[r2SCAN+U] triclinic MgCoGe2O6 [P-1, triclinic], absolute temperature 300 K: wavenumber below which vibrational modes carry 50% of the heat current = 71 cm^-1, wavenumber below which vibrational modes carry 90% of the heat current = 179 cm^-1
[r2SCAN+rVV10] Cd2TeSe [P3m1], at 300 K: wavenumber below which vibrational modes carry 50% of the heat current = 24 cm^-1, wavenumber below which vibrational modes carry 90% of the heat current = 64 cm^-1
[r2SCAN meta-GGA] protoenstatite (MgSiO3), absolute temperature 600 K: wavenumber below which vibrational modes carry 50% of the heat current = 123 cm^-1, wavenumber below which vibrational modes carry 90% of the heat current = 495 cm^-1
[r2SCAN meta-GGA] Ba3P4O13 [P-1], at 300 K: wavenumber below which vibrational modes carry 50% of the heat current = 46 cm^-1
[r2SCAN+rVV10] K2PrCl5 [Pnma], at 300 K: wavenumber below which vibrational modes carry 50% of the heat current = 32 cm^-1, wavenumber below which vibrational modes carry 90% of the heat current = 97 cm^-1
[r2SCAN meta-GGA] cubic PtBe5 [F-43m, cubic], absolute temperature 300 K: wavenumber below which vibrational modes carry 50% of the heat current = 97 cm^-1, wavenumber below which vibrational modes carry 90% of the heat current = 452 cm^-1
[r2SCAN meta-GGA] triclinic Cu2Mg(PO4)2 [P1, triclinic], absolute temperature 300 K: wavenumber below which vibrational modes carry 50% of the heat current = 62 cm^-1, wavenumber below which vibrational modes carry 90% of the heat current = 175 cm^-1
[r2SCAN meta-GGA] Mg2ZnO3 [Cmc21], at 600 K: wavenumber below which vibrational modes carry 50% of the heat current = 84 cm^-1, wavenumber below which vibrational modes carry 90% of the heat current = 245 cm^-1
[r2SCAN meta-GGA] tetragonal ordered In0.5Al0.5P [I-42d, tetragonal], absolute temperature 600 K: wavenumber below which vibrational modes carry 50% of the heat current = 41 cm^-1, wavenumber below which vibrational modes carry 90% of the heat current = 97 cm^-1
[r2SCAN+U] orthorhombic MnInCrO4 [Imma, orthorhombic], absolute temperature 300 K: wavenumber below which vibrational modes carry 50% of the heat current = 60 cm^-1, wavenumber below which vibrational modes carry 90% of the heat current = 161 cm^-1
[r2SCAN+rVV10] CuAlGeTe4 [I-4], at 300 K: wavenumber below which vibrational modes carry 50% of the heat current = 36 cm^-1, wavenumber below which vibrational modes carry 90% of the heat current = 68 cm^-1
[r2SCAN meta-GGA] rhombohedral VFe4AlSi2 [R-3m, rhombohedral], absolute temperature 600 K: wavenumber below which vibrational modes carry 50% of the heat current = 204 cm^-1, wavenumber below which vibrational modes carry 90% of the heat current = 307 cm^-1
[r2SCAN meta-GGA] CaRh3B2 [P6/mmm], at 600 K: wavenumber below which vibrational modes carry 50% of the heat current = 126 cm^-1, wavenumber below which vibrational modes carry 90% of the heat current = 217 cm^-1
[r2SCAN meta-GGA] orthorhombic TbPS [Pnma, orthorhombic], absolute temperature 300 K: wavenumber below which vibrational modes carry 50% of the heat current = 67 cm^-1, wavenumber below which vibrational modes carry 90% of the heat current = 146 cm^-1
[r2SCAN meta-GGA] dolomite-type BaSn(BO3)2, absolute temperature 600 K: wavenumber below which vibrational modes carry 50% of the heat current = 55 cm^-1, wavenumber below which vibrational modes carry 90% of the heat current = 196 cm^-1
[r2SCAN+U] rhombohedral Zn2CrV3O8 [R-3, rhombohedral], absolute temperature 300 K: wavenumber below which vibrational modes carry 50% of the heat current = 75 cm^-1, wavenumber below which vibrational modes carry 90% of the heat current = 213 cm^-1
[r2SCAN meta-GGA] hexagonal Sr3(BO3)P [P63/mmc, hexagonal], absolute temperature 300 K: wavenumber below which vibrational modes carry 50% of the heat current = 52 cm^-1, wavenumber below which vibrational modes carry 90% of the heat current = 169 cm^-1
[r2SCAN+U] tetragonal BaSr2CoO5 [I4/mcm, tetragonal], absolute temperature 300 K: wavenumber below which vibrational modes carry 50% of the heat current = 57 cm^-1, wavenumber below which vibrational modes carry 90% of the heat current = 244 cm^-1
[r2SCAN meta-GGA] orthorhombic Zn3Sn2O7 [Cmc21, orthorhombic], absolute temperature 300 K: wavenumber below which vibrational modes carry 50% of the heat current = 57 cm^-1, wavenumber below which vibrational modes carry 90% of the heat current = 169 cm^-1
[r2SCAN+rVV10] Mg2Ga2S5 [P-3m1], at 600 K: wavenumber below which vibrational modes carry 50% of the heat current = 79 cm^-1, wavenumber below which vibrational modes carry 90% of the heat current = 151 cm^-1
[r2SCAN+U] trigonal Ba3CoSb2O9 [P-3m1, trigonal], absolute temperature 300 K: wavenumber below which vibrational modes carry 50% of the heat current = 59 cm^-1, wavenumber below which vibrational modes carry 90% of the heat current = 197 cm^-1
[r2SCAN meta-GGA] tetragonal DyVO4 [I41/amd, tetragonal], absolute temperature 600 K: wavenumber below which vibrational modes carry 50% of the heat current = 66 cm^-1, wavenumber below which vibrational modes carry 90% of the heat current = 267 cm^-1
[r2SCAN meta-GGA] cubic MgTiIr2 [Fm-3m, cubic], absolute temperature 300 K: wavenumber below which vibrational modes carry 50% of the heat current = 79 cm^-1, wavenumber below which vibrational modes carry 90% of the heat current = 133 cm^-1
[r2SCAN meta-GGA] B19 WIr [Pmma], at 300 K: wavenumber below which vibrational modes carry 50% of the heat current = 124 cm^-1, wavenumber below which vibrational modes carry 90% of the heat current = 158 cm^-1